{"compound": "K2PdSe2", "space_group": "Immm", "system": "holes", "method": "HSE06 + SOC", "Seebeck coefficient at 600 K and a carrier concentration of 1e+18 cm⁻³ [μV/K]": 671, "Seebeck coefficient at 600 K and a carrier concentration of 1e+19 cm⁻³ [μV/K]": 473, "Seebeck coefficient at 600 K and a carrier concentration of 1e+20 cm⁻³ [μV/K]": 277, "Seebeck coefficient at 600 K and a carrier concentration of 1e+21 cm⁻³ [μV/K]": 104}
{"compound": "InTe", "space_group": "R3m", "system": "holes", "method": "r2SCAN + SOC", "remark": "The undoped crystal's own electrons and holes change the coefficient by 10 μV/K or more up to 10¹⁸ per cm³ at 900 K, and the second set's often at heavier doping and lower temperature too. Those values hang on the gap, and on giving electrons and holes the same relaxation time. r2SCAN usually makes a gap too narrow. HSE06 gives these bands a gap of 0.90 eV", "Seebeck coefficient at 600 K and a carrier concentration of 1e+18 cm⁻³ [μV/K]": 444, "Seebeck coefficient at 600 K and a carrier concentration of 1e+19 cm⁻³ [μV/K]": 257, "Seebeck coefficient at 600 K and a carrier concentration of 1e+20 cm⁻³ [μV/K]": 102}
{"compound": "AgHg2GaS4", "space_group": "I-42m", "system": "electrons", "method": "r2SCAN + SOC", "remark": "The undoped crystal's own electrons and holes change the coefficient by 10 μV/K or more up to 10¹⁸ per cm³ at 900 K, and the second set's often at heavier doping and lower temperature too. Those values hang on the gap, and on giving electrons and holes the same relaxation time. r2SCAN usually makes a gap too narrow. HSE06 gives these bands a gap of 1.20 eV", "Seebeck coefficient at 600 K and a carrier concentration of 1e+18 cm⁻³ [μV/K]": -285, "Seebeck coefficient at 600 K and a carrier concentration of 1e+19 cm⁻³ [μV/K]": -126, "Seebeck coefficient at 600 K and a carrier concentration of 1e+20 cm⁻³ [μV/K]": -45}
{"compound": "Ca2Ti7O16", "space_group": "R-3", "system": "holes in the valence band", "method": "HSE06 + SOC", "Seebeck coefficient at 600 K and a carrier concentration of 1e+18 cm⁻³ [μV/K]": 766, "Seebeck coefficient at 600 K and a carrier concentration of 1e+19 cm⁻³ [μV/K]": 567, "Seebeck coefficient at 600 K and a carrier concentration of 1e+20 cm⁻³ [μV/K]": 370, "Seebeck coefficient at 600 K and a carrier concentration of 1e+21 cm⁻³ [μV/K]": 186}
{"compound": "orthorhombic Bi2Se3", "space_group": "Pnma", "system": "electrons", "method": "r2SCAN + SOC", "remark": "The undoped crystal's own electrons and holes change the coefficient by 10 μV/K or more up to 10¹⁹ per cm³ at 900 K, and the second set's often at heavier doping and lower temperature too. Those values hang on the gap, and on giving electrons and holes the same relaxation time. r2SCAN usually makes a gap too narrow. HSE06 gives these bands a gap of 0.99 eV", "Seebeck coefficient at 600 K and a carrier concentration of 1e+18 cm⁻³ [μV/K]": -569, "Seebeck coefficient at 600 K and a carrier concentration of 1e+19 cm⁻³ [μV/K]": -377, "Seebeck coefficient at 600 K and a carrier concentration of 1e+20 cm⁻³ [μV/K]": -187, "Seebeck coefficient at 600 K and a carrier concentration of 1e+21 cm⁻³ [μV/K]": -60}
{"compound": "cubic cadmium fluoride", "system": "conduction electrons", "method": "HSE06 + SOC", "Seebeck coefficient at 600 K and a carrier concentration of 1e+18 cm⁻³ [μV/K]": -471, "Seebeck coefficient at 600 K and a carrier concentration of 1e+19 cm⁻³ [μV/K]": -276, "Seebeck coefficient at 600 K and a carrier concentration of 1e+20 cm⁻³ [μV/K]": -108}
{"compound": "CuGePS", "space_group": "R3m", "system": "holes in the valence band", "method": "r2SCAN + SOC", "remark": "The undoped crystal's own electrons and holes change the coefficient by 10 μV/K or more up to 10¹⁹ per cm³ at 300 K, up to 10²⁰ at 600 K and up to 10²⁰ at 900 K, and the second set's often at heavier doping and lower temperature too. Those values, of which some even have their sign reversed, hang on the gap, and on giving electrons and holes the same relaxation time. r2SCAN usually makes a gap too narrow. HSE06 gives these bands a gap of 0.63 eV", "Seebeck coefficient at 600 K and a carrier concentration of 1e+18 cm⁻³ [μV/K]": -77, "Seebeck coefficient at 600 K and a carrier concentration of 1e+19 cm⁻³ [μV/K]": -60, "Seebeck coefficient at 600 K and a carrier concentration of 1e+20 cm⁻³ [μV/K]": 90, "Seebeck coefficient at 600 K and a carrier concentration of 1e+21 cm⁻³ [μV/K]": 75}
{"compound": "Li2GeO3", "space_group": "Cmc21", "system": "electrons", "method": "r2SCAN + SOC", "Seebeck coefficient at 600 K and a carrier concentration of 1e+18 cm⁻³ [μV/K]": -504, "Seebeck coefficient at 600 K and a carrier concentration of 1e+19 cm⁻³ [μV/K]": -308, "Seebeck coefficient at 600 K and a carrier concentration of 1e+20 cm⁻³ [μV/K]": -132}